DFT results

[hybrid DFT (HSE06)] InSb-I: unit cell volume = 280.1 Å³, number of formula units Z = 4, volume per atom = 35.02 Å³
[DFT-PBEsol] BaCuZnGa [R3m]: volume of the unit cell (hexagonal axes, Z = 3) = 272.9 Å³, volume per atom = 22.74 Å³
[revPBE+D3(BJ)] InAlPSb [Pmm2]: cell volume V = 106.3 Å³, number of formula units Z = 1
[DFT (r2SCAN)] monoclinic B2S3: unit-cell volume = 851.6 Å³, number of atoms in the cell = 40, volume per atom = 21.29 Å³
[r2SCAN+rVV10] CsKMg2As2 [P4mm]: unit cell volume = 172.7 Å³, number of formula units Z = 1
[hybrid DFT (HSE06)] TiTaB2 [Amm2]: cell volume = 86.30 Å³, number of formula units Z = 2
[DFT (r2SCAN)] Sr3Sn4Se7 [P1]: unit cell volume (Z = 3) = 1258 Å³, volume per atom = 29.96 Å³
[r2SCAN+rVV10] Ca5P8 [P-1]: unit cell volume (13 atoms) = 289.1 Å³
[DFT-PBEsol] CdSiCl6 [R-3]: unit cell volume (hexagonal axes, Z = 3) = 521.1 Å³, volume per atom = 21.71 Å³
[DFT (r2SCAN)] ordered Hf0.5Zr0.5Mn2 [F-43m] (remark: doubtful): cell volume (24 atoms) = 348.0 Å³, volume per atom = 14.50 Å³
[DFT (r2SCAN)] CaCdO2 [R-3m]: unit cell volume (hexagonal axes) = 159.8 Å³, number of atoms in the cell = 12
[optB88-vdW] CrP4 [C2/c]: unit cell volume (Z = 4) = 304.6 Å³
[DFT (r2SCAN)] ZrCu2Ni2Ga [Imm2]: conventional cell volume = 158.3 Å³, number of atoms in the cell = 12
[r2SCAN+rVV10] LiMoAsO6 [P42nm]: volume of the unit cell = 178.2 Å³, number of atoms in the cell = 18, volume per atom = 9.900 Å³
[DFT (r2SCAN)] FrAtBr [Cmmm]: unit cell volume (12 atoms) = 633.5 Å³
[r2SCAN+rVV10] Sr2LaUS6 [P21/c]: cell volume V = 538.0 Å³, number of atoms in the cell = 20
[r2SCAN+U] 2H-CsNiF3: cell volume = 175.9 Å³, number of formula units Z = 2, volume per atom = 17.59 Å³
[DFT (r2SCAN)] Co2PdCuO [P4/mmm] (remark: doubtful: the cell isn't fully relaxed): cell volume V = 60.39 Å³, number of atoms in the cell = 5
[DFT (r2SCAN)] Sn3SbTe2 [Pnma]: unit cell volume (Z = 4) = 744.5 Å³
[r2SCAN+D3(BJ)] Pt4SeS7 [Pm]: conventional cell volume = 232.7 Å³, number of formula units Z = 1
[DFT (r2SCAN)] Ba3PtHg [I4mm]: unit cell volume = 379.8 Å³, number of atoms in the cell = 10
[WC] W2N [P63/mmc]: conventional cell volume = 72.47 Å³, number of atoms in the cell = 6
[MACE-MPA-0 (machine-learned potential)] Ga3AlAs4 [Cm]: unit cell volume = 381.4 Å³, number of formula units Z = 2, volume per atom = 23.84 Å³
[DFT (r2SCAN)] Sr3AlSn2 [Pnma]: cell volume V (Z = 4) = 828.5 Å³